DFT results

Compound; Symmetry; System; Functional; Remark; Intragrain lattice thermal conductivity along a for a grain size of 100 nm [W m-1 K-1]; b-axis κph within one 100 nm crystallite [W m-1 K-1]; Intragranular κ_lat along the c axis (grain size 100 nm) [W m-1 K-1]
Gd3CuGeS7; P63; at 600 K; r2SCAN meta-GGA; -; 0.85; 0.85; 0.95
AlNNd2O3; #107; for T = 300 K; r2SCAN meta-GGA; -; 6.2; 6.2; 4.8
Cu2MgIn2S5; Cm; at 300 K; r2SCAN meta-GGA; -; 2.1; 3.4; 2.1
CaMnSn; #129; for T = 300 K; r2SCAN meta-GGA; -; 3.3; 3.3; 2.0
BaFe2Se3; #6; for T = 300 K; r2SCAN+rVV10; -; 0.28; 0.77; 0.32
Ca2Ge3O8; #12; for T = 300 K; r2SCAN meta-GGA; -; 4.1; 4.7; 6.1
Bi2MgTe4; #166; for T = 300 K; r2SCAN+rVV10; -; 1.5; 1.5; 0.40
ZrTeS2; P21/m; at 300 K; r2SCAN+rVV10; -; 5.1; 6.3; 0.64
CuFS2; #20; for T = 300 K; r2SCAN+rVV10; "metallic, and in good metals electrons carry most of the heat; the lattice part leaves out scattering by electrons, so may be too high"; 1.8; 0.60; 1.4
LiCrS2; P-3m1; at 300 K; r2SCAN meta-GGA; -; 10; 10; 2.0
MgP2O6; C2/c; at 600 K; r2SCAN meta-GGA; -; 1.4; 1.5; 1.3
BaO5PtY2; #127; for T = 300 K; r2SCAN meta-GGA; -; 2.5; 2.5; 3.2